Computed values

Compound & Space group & Functional & Result \\
\hline
FeGaGe & Fddd, No. 70 & r2SCAN & cell volume (48 atoms) 684.2 Å³; volume per atom 14.25 Å³ \\
Sc3Zr3Ni2 & Cm, No. 8 & r2SCAN & cell volume (16 atoms) 321.3 Å³ \\
ScInN2 & P3m1, No. 156 & PBEsol & cell volume 59.03 Å³; number of formula units Z 1 \\
Sc2NbVO8 & Amm2, No. 38 & HSE06 & cell volume (Z = 2) 328.9 Å³ \\
CeCo2As2 & I4/mmm, No. 139 & r2SCAN & cell volume (10 atoms) 165.8 Å³ \\
RbAu (rubidium auride) & Pm-3m, No. 221 & r2SCAN & cell volume (2 atoms) 68.89 Å³ \\
InGa5S6 & Cm, No. 8 & PBE+D3(BJ) & cell volume (Z = 2) 532.3 Å³; volume per atom 22.18 Å³ \\
TaPt & Pm-3m & HSE06 & cell volume 33.48 Å³; number of formula units Z 1 \\
LiCN2H & R3, No. 146 & r2SCAN & cell volume (hexagonal axes) 426.2 Å³; number of formula units Z 9 \\
CoAl (cobalt aluminide) & P2_13, No. 198 & PBEsol & cell volume (Z = 4) 93.80 Å³; volume per atom 11.72 Å³ \\
Ag2IrWO6 & R3, No. 146 & r2SCAN & cell volume (hexagonal axes) 2439 Å³; number of formula units Z 18; volume per atom 13.55 Å³ \\
Ti2AlRh & P4/mmm, No. 123 & HSE12 & cell volume 59.72 Å³; number of atoms in the cell 4 \\
Rh2NiCuAl6 & Amm2 & PBEsol & cell volume 267.9 Å³; number of formula units Z 2 \\
Zr3P & Pnma, No. 62 & r2SCAN & cell volume 318.9 Å³; number of formula units Z 4 \\
HgSb2SeSCl2 & Cm, No. 8 & HSE06 & cell volume (14 atoms) 435.8 Å³ \\
TiCrN & P4/nmm, No. 129 & r2SCAN & cell volume 61.68 Å³; number of atoms in the cell 6 \\